compound & space group & theory & Fermi-level DOS including spin-orbit effects [per eV per atom] \\
\hline
La3InSn3 & C2/m & r²SCAN & 0.71 \\